When the (10-10) facet of ErRhSn (space group P-62m) (Er termination above Rh) is calculated with r2SCAN meta-GGA, the work function is 3.69 eV.
We ran r2SCAN meta-GGA on the (10-1) facet of As7Ca4Ir8 (space group P2_1/m) (a half-occupied layer of As termination above As, Ir, Ca, Ir, Ir, 2 As, Ir, Ir, Ca, Ir, As, 2 As and Ca) and found that its work function is 4.38 eV.
We ran r2SCAN meta-GGA on the (110) surface of NiRh2S4 (space group Fd-3m) (ending in Rh0.75S1.5 (out of RhS2) over NiRhS2) and found that its work function is 5.25 eV.
When the (10-1) surface of GaSi3C3N (space group Pm) (ending in C over Si) is calculated with r2SCAN meta-GGA, the work function is 6.02 eV.
We ran DFT (PBEsol) on the (001) facet of ordered CdS0.5Se0.5 (space group Pmmn) (slab thickness = 7.8 Å) and found that its work function is 4.95 eV.
When the (100) surface of Ag8In (space group I4/mmm) (ending in Ag2In over 3 Ag) is calculated with r2SCAN meta-GGA, the work function is 4.17 eV.
We ran r2SCAN meta-GGA on the (10-11) facet of C3GaV4 (space group P6_3/mmc) (Ga (out of VGa) termination above V, V, C, VC, Ga (out of VGa), C, V (out of VGa), V, V (out of VC), V, C, C, C and VC) and found that its work function is 4.24 eV.
We ran r2SCAN meta-GGA on the (100) surface of LaScRhSi2 (space group I-4m2) (8.3 Å film) and found that its work function is 3.40 eV.
When the (001) facet of IrTi2 (space group I4/mmm) (a half-occupied layer of Ir termination above Ti) is calculated with r2SCAN meta-GGA, the work function is 3.58 eV.
When the (110) facet of FeGaHfRh (space group F-43m) (FeGaHfRh termination above FeGaHfRh) is calculated with r2SCAN meta-GGA, the work function is 4.41 eV.
When the (100) facet of CuGe2Hf (space group P4/nmm) (slab thickness = 3.8 Å) is calculated with r2SCAN+SOC, the work function is 4.51 eV.
We ran r2SCAN meta-GGA on the (001) surface of Mn5Co6Si (space group Immm) (5.9 Å film) (remark: doubtful) and found that its work function is 4.61 eV.
When the (011) surface of V6ZnAl5 (space group Immm) (ending in half a plane of Zn over V) is calculated with r2SCAN meta-GGA, the work function is 4.10 eV.
When the (10-11) surface of Ca3Pt7Al2 (space group R-3m) (ending in Pt over Ca) is calculated with r2SCAN meta-GGA, the work function is 3.66 eV.
We ran HISS+SOC on the (0001) surface of Au2Ga2Sb (space group P63/mmc) (6.4 Å film) and found that its work function is 4.34 eV.
When the (11-20) facet of WC-type BRu (slab thickness = 9.9 Å) is calculated with optPBE-vdW, the work function is 4.63 eV.
We ran r2SCAN meta-GGA on the (211) facet of Fe5GdSc4 (space group P4/m) and found that its work function is 3.47 eV.
When the (010) facet of AlNiPd4 (space group Cmmm) (2 Pd termination above NiAl) is calculated with r2SCAN meta-GGA, the work function is 4.75 eV.
We ran r2SCAN meta-GGA on the (101) facet of CuHgPd2 (space group P4/mmm) and found that its work function is 4.55 eV.
When the (100) facet of MoTa3 (space group Pmma) (slab thickness = 11.5 Å) is calculated with r2SCAN+SOC, the work function is 4.79 eV.
We ran r2SCAN meta-GGA on the (103) facet of AgTi2 (space group I4/mmm) (AgTi2 termination above AgTi2) and found that its work function is 4.24 eV.
When the (021) facet of Co3Si5Y2 (space group Ibam) (Co3Si5Y2 termination above Co3Si5Y2) is calculated with r2SCAN meta-GGA, the work function is 4.19 eV.
When the (11-23) surface of CrAs (space group P63/mmc) is calculated with r2SCAN meta-GGA, the work function is 4.56 eV.
We ran r2SCAN meta-GGA on the (001) facet of BiO4Pd2 (space group P-1) (BiO termination above O) and found that its work function is 5.43 eV.
We ran r2SCAN meta-GGA on the (011) facet of B2MoNiW (space group Imm2) (Ni termination above WB) and found that its work function is 4.72 eV.
We ran r2SCAN meta-GGA on the (210) facet of perovskite MoO3Sr (space group Pm-3m) (0.5 O (out of MoO2) termination above SrO) and found that its work function is 3.06 eV.
We ran r2SCAN meta-GGA on the (001) facet of IrRh4Y5 (space group P4/mmm) (Y termination above Ir) and found that its work function is 3.55 eV.
When the (100) facet of Pd5Sn (space group C2/m) (slab thickness = 8.3 Å) is calculated with r2SCAN meta-GGA, the work function is 4.65 eV.
When the (10-10) surface of Sc4RhInGa2 (space group R-3m) (6.8 Å film) is calculated with r2SCAN meta-GGA, the work function is 3.57 eV.
We ran r2SCAN meta-GGA on the (011) facet of cohenite (CFe3) and found that its work function is 3.95 eV.
When the (001) facet of AlGa2LaPt (space group Imm2) (Pt termination above GaAl) is calculated with r2SCAN meta-GGA, the work function is 4.80 eV.
When the (100) facet of Ba2GaSn3 (space group Cm) (Ba termination above Sn) is calculated with r2SCAN meta-GGA, the work function is 1.58 eV.